Formula & Space group & experiment & Theory & Remark & Result \\
\hline
strontium copper zinc fluoride (SrCuZnF$_7$) & P4$_2$/mmc & - & r2SCAN & - & volumetric mass density 4.73 g/cc; E$_{compound}$ − E$_{competing}$ phases 71 meV/atom; E$_{coh}$ per atom 3.98 eV/atom \\
YAg3PdO4 & P1 & - & r2SCAN & - & volumetric mass density 6.87 g/cc; E$_{compound}$ − E$_{competing}$ phases 131 meV/atom; E$_{coh}$ per atom 4.34 eV/atom \\
intermetallic Sn$_5$Bi$_6$ & R$\bar{3}$m & - & r2SCAN & - & volumetric mass density 8.75 g/cc; E$_{compound}$ − E$_{competing}$ phases 95 meV/atom; E$_{coh}$ per atom 2.63 eV/atom; total DOS at the Fermi energy 0.53 per eV per atom \\
a-Ni$_{0.82}$W$_{0.1}$B$_{0.08}$ & - & - & r2SCAN & a learned potential made the glass & gravimetric density 10.40 g/cc; mean coordination number (MCN) 12.0; bond length (mean) 2.462 Å; ΔE$_f$ 0.0642 eV/atom \\
amorphous Hf56Zr39Ti5 oxide & - & - & r2SCAN+rVV10 & a learned potential made the glass & specific mass 7.61 g/cc \\
Cd3V2O8 & P21 & - & r2SCAN & - & volumetric mass density 5.17 g/cc; E$_{compound}$ − E$_{competing}$ phases 18 meV/atom; E$_{coh}$ per atom 4.73 eV/atom \\
bismuth zinc oxide (Bi$_2$ZnO$_5$) & Pbca & - & r2SCAN & - & volumetric mass density 8.39 g/cc; E$_{compound}$ − E$_{competing}$ phases 33 meV/atom; E$_{coh}$ per atom 3.73 eV/atom \\
strontium ruthenium oxide (Sr$_4$Ru$_4$O$_{11}$) & P1 & - & r2SCAN & - & volumetric mass density 6.37 g/cc \\
CaTi63 & Fmm2 & - & PBEsol & - & volumetric mass density 4.69 g/cc; E$_{compound}$ − E$_{competing}$ phases 44 meV/atom; total DOS at the Fermi energy 0.99 per eV per atom \\
magnesium gallium sulfide (Mg$_3$Ga$_2$S$_6$) & R$\bar{3}$m & - & r2SCAN & - & volumetric mass density 3.06 g/cc; E$_{compound}$ − E$_{competing}$ phases 6 meV/atom; E$_{coh}$ per atom 3.89 eV/atom \\
MgOBr & C2/m & - & HSE06+D3 & - & volumetric mass density 3.783 g/cc; mean nearest-neighbor separation 2.071 Å; lattice parameter a 5.900 Å; b lattice parameter 3.922 Å; unit-cell parameter c 9.130 Å; conventional unit cell angle β 92.31 degrees \\
molybdenum aluminum silicide (MoAlSi) & P3$_1$12 & - & PBEsol & - & volumetric mass density 5.95 g/cc; E$_{compound}$ − E$_{competing}$ phases 12 meV/atom; total DOS at the Fermi energy 0.57 per eV per atom \\
Al$_3$GaNi$_8$Sc$_2$Ti$_2$ & Cm & - & r2SCAN & - & volumetric mass density 6.104 g/cc; mean nearest-neighbor separation 2.457 Å; lattice parameter a 17.13 Å; b lattice parameter 4.022 Å; unit-cell parameter c 6.968 Å; conventional unit cell angle β 114.0 degrees \\
WTe2 & R-3m & WTe2 (Pmn21): density = 9.43 g/cm³ & r2SCAN+rVV10 & - & volumetric mass density 9.32 g/cc; E$_{compound}$ − E$_{competing}$ phases 37 meV/atom; E$_{coh}$ per atom 4.55 eV/atom \\
molybdenum boride (Mo$_7$B$_2$) & P$\bar{4}$m2 & - & r2SCAN & - & volumetric mass density 9.65 g/cc; E$_{compound}$ − E$_{competing}$ phases 4 meV/atom; E$_{coh}$ per atom 5.98 eV/atom; total DOS at the Fermi energy 0.46 per eV per atom \\
melt-quenched amorphous Si$_{0.69}$Al$_{0.31}$O$_{1.84}$ & - & - & r2SCAN+rVV10 & a learned potential made the glass & gravimetric density 2.371 g/cc; Young's modulus E 73.5 GPa; mean cationic coordination number ⟨CN⟩ 4.05; bond length (mean) 1.663 Å; ΔE$_f$ -2.98 eV/atom \\